Computed values

compound & symmetry & system & theory & remark & result \\
\hline
CNTaTi & #160 & (11$\bar{2}$0) surface, t$_{film}$ = 7.7 Å & optB88-vdW & - & work function 3.91 eV \\
ZnBeGe2N4 & I-4 & Gd on Zn's site & HSE06 & 4f levels left out & transition level above valence band (+1/0) 3.79 eV; transition level below conduction band (+1/0) 0.04 eV \\
Ag$_2$AlCuTe$_4$ & #82 & - & r²SCAN+rVV10 & - & elastic constant (C11) 56.3 GPa; elastic constant (C12) 55.2 GPa; elastic constant (C13) 50.0 GPa; elastic constant (C33) 57.0 GPa; elastic constant (C44) 8.9 GPa; elastic constant (C66) 14.6 GPa \\
amorphous Sb40Ge8Te52 & - & - & r²SCAN with HSE06's shift & a learned potential made the glass & refractive index at 1550 nm 5.207 \\